First-principles data

We ran r²SCAN with HSE06 band edges on a Cd antisite on the Zn site (Cd(Zn)) in monoclinic cadmium zinc sulfide (CdZn2S3) (Cc) (Wyck. 4a, frac. coords. 0.0 0.25 0.5, most defect-favoring growth limit) and found that its formation energy with Fermi level at valence band top (charge 0) is 0.11 eV.

When interstitial O in Bi12TiO20 (I23) (in the growth that favours it most) is calculated with r²SCAN with HSE06 band edges (remark: further charges may be stable), the formation energy with Fermi level at valence band top (charge +1) is 1.43 eV, the formation energy with Fermi level at valence band top (charge 0) is 2.25 eV, the formation energy with Fermi level at valence band top (charge -1) is 3.78 eV and the formation energy with Fermi level at valence band top (charge -2) is 5.17 eV.

When S-site N (N(S)) in tetragonal copper aluminum sulfide (CuAlS2) (P-4m2) (at the chemical potential limit most favorable to the defect) is calculated with r²SCAN with HSE06 band edges (remark: further charges may be stable), the formation energy with Fermi level at valence band top (charge 0) is 1.89 eV and the formation energy with Fermi level at valence band top (charge -1) is 2.72 eV.

We ran r²SCAN with HSE06 band edges on O-site Cl (Cl(O)) in celestine (SrSO4) (Pnma) (growth environment most conducive to this defect, lattice site 4c (0.2, 0.25, 0.54)) and found that its formation energy with Fermi level at valence band top (charge +1) is -0.95 eV, its formation energy with Fermi level at valence band top (charge 0) is 2.47 eV and its formation energy with Fermi level at valence band top (charge -1) is 6.38 eV.

When O-site Cl (Cl(O)) in leiteite ZnAs2O4 (at (0.01, 0.23, 0.81), Wyckoff 4e, for the growth condition that minimizes the defect's E_f) is calculated with r²SCAN+rVV10 with HSE06 band edges, the formation energy with Fermi level at valence band top (charge +1) is -1.13 eV, the formation energy with Fermi level at valence band top (charge 0) is 2.02 eV and the formation energy with Fermi level at valence band top (charge -1) is 5.41 eV.

We ran r²SCAN with HSE06 band edges on a missing Sn atom (v(Sn)) in triclinic indium tin oxide (In4Sn3O12) (P1) (Wyck. 1a, frac. coords. 0.26 0.08 0.54, most defect-favoring growth limit) (remark: further charges may be stable) and found that its formation energy with Fermi level at valence band top (charge +4) is 2.08 eV, its formation energy with Fermi level at valence band top (charge +3) is 2.82 eV, its formation energy with Fermi level at valence band top (charge +2) is 3.71 eV, its formation energy with Fermi level at valence band top (charge +1) is 4.50 eV, its formation energy with Fermi level at valence band top (charge 0) is 6.14 eV and its formation energy with Fermi level at valence band top (charge -1) is 8.33 eV.

When Sb-site Se (Se(Sb)) in monoclinic rubidium antimonide (RbSb2) (C2/m) (4i, frac. coords. 0.43 0 0.18, growth conditions minimizing the defect's E_form) is calculated with r²SCAN+rVV10 with HSE06 band edges, the formation energy with Fermi level at valence band top (charge +1) is 0.86 eV, the formation energy with Fermi level at valence band top (charge 0) is 1.08 eV and the formation energy with Fermi level at valence band top (charge -1) is 1.45 eV.

We ran r²SCAN+rVV10 with HSE06 band edges on a missing Y atom (v(Y)) in rhombohedral rubidium yttrium sulfide (RbYS2) (R-3m) (at the chemical potential limit most favorable to the defect) (remark: further charges may be stable) and found that its formation energy with Fermi level at valence band top (charge +3) is 1.73 eV, its formation energy with Fermi level at valence band top (charge +2) is 2.20 eV, its formation energy with Fermi level at valence band top (charge +1) is 2.59 eV, its formation energy with Fermi level at valence band top (charge 0) is 4.09 eV, its formation energy with Fermi level at valence band top (charge -1) is 5.05 eV and its formation energy with Fermi level at valence band top (charge -2) is 6.19 eV.

When O-site Cl (Cl(O)) in tetragonal ZnSb2O4 (P42/mbc) (8h site at (0.14, 0.4, 0), under the most favorable growth conditions for the defect) is calculated with r²SCAN with HSE06 band edges, the formation energy with Fermi level at valence band top (charge +1) is -1.17 eV and the formation energy with Fermi level at valence band top (charge -1) is 5.08 eV.

We ran r²SCAN+rVV10 with HSE06 band edges on W-site Nb (Nb(W)) in hexagonal ordered W0.5Mo0.5Se2 (P-6m2) (at the chemical potential limit most favorable to the defect) and found that its formation energy with Fermi level at valence band top (charge 0) is 0.38 eV and its formation energy with Fermi level at valence band top (charge -1) is 0.47 eV.

We ran r²SCAN+rVV10 with HSE06 band edges on O-site N (N(O)) in monoclinic TaOI2 (C2/m) (μi fixed by the host's decomposition phases) and found that its formation energy with Fermi level at valence band top (charge 0) is 2.65 eV and its formation energy with Fermi level at valence band top (charge -1) is 3.24 eV.

We ran r²SCAN with HSE06 band edges on a missing Cu atom (v(Cu)) in luzonite (Cu3AsS4) (Wyck. 2a, frac. coords. 0 0 0, most defect-favoring growth limit) and found that its formation energy with Fermi level at valence band top (charge 0) is 0.52 eV and its formation energy with Fermi level at valence band top (charge -1) is 0.55 eV.